DFT results

Within r2SCAN meta-GGA, FeCo6Ga5 (space group Cmmm, No. 65) is found to have a magnetic moment of 0.00 μB/formula unit.
Within r2SCAN meta-GGA, BaNdV2O5 (space group P4/mmm) (remark: doubtful: the run may have ended in a false, metastable or unconverged electronic or spin state; another spin order may be lower) is found to have a magnetic moment of 7.63 μB/formula unit.
Within HSE06 hybrid DFT, Si7P8 (space group P21/m) is found to have a magnetic moment of 0.00 μB/formula unit.
SrMn2Ge2 (space group Fmmm, No. 69) was studied in optB86b-vdW (remark: doubtful: the result may owe much to the strain of another method's geometry; another spin order may be lower), where its magnetic moment equals 6.43 μB/formula unit.
Within r2SCAN meta-GGA, Li2La3C (space group I4/mmm, No. 139) (remark: the magnetic order is undecided) is found to have a magnetic moment of 1.16 μB/formula unit.
Within HSE06 hybrid DFT, Pb2RuSnO6 (space group P4/mmm) (remark: another spin order may be lower) is found to have a magnetic moment of 2.0 μB/formula unit.
Within DFT-LDA, Mn2Co3PtNi2 (space group Pmm2) (remark: another spin order may be lower) is found to have a magnetic moment of 10.42 μB/formula unit.
Within GGA-PBE, VNbO4 (space group P-4m2, No. 115) (remark: another spin order may be lower) is found to have a magnetic moment of 1.97 μB/formula unit.
Within r2SCAN+rVV10, K2FeSiO4 (space group I-4, No. 82) (remark: the magnetic order is undecided) is found to have a magnetic moment of 4.0 μB/formula unit.
lithium zinc phosphide (space group P-4m2, No. 115) was studied in r2SCAN meta-GGA, where its magnetic moment equals 0.00 μB/formula unit.
UNpSe5 (space group P42mc) was studied in r2SCAN meta-GGA, where its magnetic moment equals 5.76 μB/formula unit.
ScHfZrN3 (space group P3m1) was studied in r2SCAN meta-GGA, where its magnetic moment equals 0.00 μB/formula unit.
Within r2SCAN meta-GGA, Hf4GaC3 (space group P63/mmc, No. 194) is found to have a magnetic moment of 0.00 μB/formula unit.
TaCrP (space group P-62m) was studied in HSE06 hybrid DFT, where its magnetic moment equals 0.00 μB/formula unit.
Within r2SCAN meta-GGA, Mn3MoN4 (space group I-42m, No. 121) is found to have a magnetic moment of 0.00 μB/formula unit.
Ra2TiTaO6 (space group Fm-3m, No. 225) was studied in r2SCAN meta-GGA, where its magnetic moment equals 0.97 μB/formula unit.
Within r2SCAN+rVV10, SrGaGeH (space group P3m1) is found to have a magnetic moment of 0.00 μB/formula unit.
Within r2SCAN+U, La2Ti4O11 (space group C2/m, No. 12) is found to have a magnetic moment of 0.00 μB/formula unit.
Ni10SiGe (space group P-1, No. 2) was studied in GGA-PBEsol (remark: another spin order may be lower), where its magnetic moment equals 0.97 μB/formula unit.
Within r2SCAN meta-GGA, ScRhP (space group P-62m, No. 189) is found to have a magnetic moment of 0.00 μB/formula unit.
FeCo2Ni5 (space group Cmmm, No. 65) was studied in BEEF-vdW (remark: another spin order may be lower), where its magnetic moment equals 9.01 μB/formula unit.
T-phase bismuth ferrite was studied in r2SCAN+rVV10, where its magnetic moment equals 0.00 μB/formula unit.
KCoGaF6 (space group Imma) was studied in PBE+U, where its magnetic moment equals 0.00 μB/formula unit.
Within LAK, CaMnSb2 (space group P4/nmm, No. 129) is found to have a magnetic moment of 0.00 μB/formula unit.